Simulation summary

Crystal & Symmetry & Theory & Result \\
\hline
LiCu₂Ga & Fm3̄m, No. 225 & DFT-r2SCAN & density 6.87 g/cm³; cohesive energy 3.24 eV/atom; states at Fermi level 0.26 per eV per atom \\
ThCoSi & I4₁md, No. 109 & DFT-PBEsol & density 9.49 g/cm³; states at Fermi level 0.94 per eV per atom \\
LaCo2Al3 & P6/mmm & DFT-r2SCAN & density 5.53 g/cm³; cohesive energy 4.38 eV/atom; states at Fermi level 0.50 per eV per atom \\
LiH₆AsO₆ & Pc, No. 7 & r²SCAN+rVV10 & density 3.10 g/cm³; energy above competing phases -6 meV/atom; cohesive energy 3.88 eV/atom \\
Ba₂AgCuO₄ & I4/mmm, No. 139 & DFT-r2SCAN & density 6.63 g/cm³; cohesive energy 4.51 eV/atom; states at Fermi level 0.172 per eV per atom \\
RbTaF₆ & Cmcm, No. 63 & DFT-PBE & density 2.56 g/cm³; energy above competing phases 15 meV/atom; cohesive energy 5.26 eV/atom \\
NaLi₂Zn₃Sb₃ & P3m1, No. 156 & DFT-r2SCAN & density 5.18 g/cm³; energy above competing phases 23 meV/atom; cohesive energy 2.23 eV/atom \\
Ca₅Si₂N₆ & Cm, No. 8 & DFT-r2SCAN & density 3.08 g/cm³; cohesive energy 5.07 eV/atom \\
KLiMg2As2 & P4/nmm & r²SCAN+rVV10 & density 2.94 g/cm³; energy above competing phases 14 meV/atom; cohesive energy 2.90 eV/atom \\
Ba₂MgMoO₆ & Fm3̄m, No. 225 & r²SCAN+rVV10 & density 6.21 g/cm³; energy above competing phases -49 meV/atom; cohesive energy 5.90 eV/atom \\
Sr₂TaMoO₆ & P2₁/c, No. 14 & DFT-r2SCAN & density 6.99 g/cm³; energy above competing phases 8 meV/atom; cohesive energy 6.40 eV/atom \\
K2UReO6 & Fm-3m & DFT-r2SCAN & density 7.14 g/cm³; cohesive energy 5.69 eV/atom; states at Fermi level 0.25 per eV per atom \\
Ge4Te2SeS & P1 & DFT-PBE & density 5.35 g/cm³; cohesive energy 3.32 eV/atom \\
AuGaCl₄ & Cmcm, No. 63 & r²SCAN+rVV10 & density 4.21 g/cm³; energy above competing phases 57 meV/atom; cohesive energy 2.97 eV/atom \\
Sr₃Ti₂Tc₂O₁₁ & Cmm2, No. 35 & r²SCAN+U & density 5.56 g/cm³; energy above competing phases 34 meV/atom \\
YRh₃Si₂ & Imma, No. 74 & r²SCAN+rVV10 & density 8.06 g/cm³; energy above competing phases -40 meV/atom; cohesive energy 6.37 eV/atom; states at Fermi level 0.16 per eV per atom \\